| formula | space group | theory | result |
|---|---|---|---|
| GaIn8Ag3 | C2, no. 5 | PBEsol | unit cell volume (Z = 2) 546.7 Å³ |
| CdPbSSe | R3m | PW91 | unit cell volume (hexagonal axes) 388.6 Å³; number of atoms in the cell 12 |
| Bi2O2Te | C2/m, no. 12 | SevenNet-l3i5 (machine-learned potential) | unit cell volume 208.4 Å³; number of atoms in the cell 10 |
| In2Au4MgBa | R-3m, no. 166 | r2SCAN | unit cell volume (hexagonal axes) 558.2 Å³; number of atoms in the cell 24; volume per atom 23.26 Å³ |
| ordered W0.25Mo0.75 | C2/m, no. 12 | r2SCAN | unit cell volume (8 atoms) 125.7 Å³; volume per atom 15.71 Å³ |
| Al4GaScN6 | P3m1, no. 156 | SevenNet-0 (machine-learned potential) | unit cell volume (Z = 1) 137.1 Å³ |
| B2 RuTi | - | PBEsol | unit cell volume (Z = 1) 28.22 Å³ |
| B4As3N | P-43m, no. 215 | LDA | unit cell volume 89.60 Å³; number of formula units Z 1; volume per atom 11.20 Å³ |
| NbTaO5 | C2/m, no. 12 | PBEsol | unit cell volume 385.8 Å³; number of formula units Z 4 |
| Co4MnB2Si | I4/mcm, no. 140 | PBE | unit cell volume 310.7 Å³; number of formula units Z 4 |
| YAuAl | Pnma | PBE | unit cell volume 252.4 Å³; number of atoms in the cell 12 |
| Pt5Ti | Cmmm, no. 65 | PBEsol | unit cell volume 178.6 Å³; number of atoms in the cell 12 |
| VHf3N4 | P-6m2, no. 187 | MACE-MPA-0 (machine-learned potential) | unit cell volume (8 atoms) 87.65 Å³ |
| CsGeCl3 | R3m, no. 160 | PBEsol | unit cell volume (hexagonal axes) 442.5 Å³; number of formula units Z 3 |
| Rh3Te4 | Cmce, no. 64 | r²SCAN+rVV10 | unit cell volume 618.2 Å³; number of atoms in the cell 28 |
| ZnMg5O6 | Amm2, no. 38 | r2SCAN | unit cell volume 264.3 Å³; number of atoms in the cell 24; volume per atom 11.01 Å³ |
| Ga2Cr5Hf | P-4m2, no. 115 | LDA | unit cell volume 100.9 Å³; number of atoms in the cell 8 |
| Al4Pt3Ni | Im-3m, no. 229 | EAM (force field) | unit cell volume (16 atoms) 232.1 Å³ |
| BaSbO3 | C2/m | r2SCAN | unit cell volume 622.0 Å³; number of atoms in the cell 40 |
| Ag2Se | Pn-3m, no. 224 | CHGNet 0.3.0 (machine-learned potential) | unit cell volume 189.5 Å³; number of atoms in the cell 6 |
| YBr3 | C2/m, no. 12 | MACE-MPA-0+D3(BJ) (machine-learned potential) | unit cell volume (16 atoms) 554.1 Å³; volume per atom 34.63 Å³ |
| Ga7NP3As3 | R3m | SevenNet-0 (machine-learned potential) | unit cell volume (hexagonal axes) 870.1 Å³; number of formula units Z 3 |
| ordered Y2HfAs2.5P0.5 | Cm, no. 8 | PBEsol | unit cell volume 520.1 Å³; number of atoms in the cell 24 |
| FrKI2 | R-3m | PET-MAD-S 1.6 (machine-learned potential) | unit cell volume (hexagonal axes, Z = 3) 642.8 Å³ |
| Rb8PaO6 | R-3 | r²SCAN+rVV10 | unit cell volume (hexagonal axes, Z = 3) 1348 Å³ |
| CdZn3SeTe3 | Amm2 | PET-MAD-S 1.6 (machine-learned potential) | unit cell volume 458.2 Å³; number of atoms in the cell 16 |
| TlSe-type InTlTe2 | - | r2SCAN | unit cell volume 545.6 Å³; number of formula units Z 4; volume per atom 34.10 Å³ |
| Sn2AuCu2Ag | I4mm, no. 107 | PET-OMat-S (machine-learned potential) | unit cell volume (Z = 2) 224.7 Å³ |
| ReCl3 | R-3m, no. 166 | r²SCAN+D3 | unit cell volume (hexagonal axes) 1853 Å³; number of atoms in the cell 72; volume per atom 25.73 Å³ |
| Al4N3P | P-43m, no. 215 | PET-OMAD-S (machine-learned potential) | unit cell volume 101.2 Å³; number of atoms in the cell 8 |
| GaFe2Mn2Ge | P3m1, no. 156 | r2SCAN | unit cell volume (Z = 1) 77.70 Å³ |
| ZnMn4S5 | P3m1 | r²SCAN+rVV10 | unit cell volume (20 atoms) 414.6 Å³ |